At the r²SCAN level, S<sub>12</sub>TeY<sub>6</sub> (R-3) shows an average interband ε₂ between 800 and 2500 nm of 5.4.

According to r²SCAN, CaP<sub>2</sub>Pd<sub>5</sub>Y (P4/mmm) has a σ<sub>abs</sub>/V for a small spherical nanoparticle in water at λ = 400–700 nm of 19 μm²/μm³ and a σ<sub>abs</sub>/V for a small spherical nanoparticle in water at λ = 700–1350 nm of 4.1 μm²/μm³.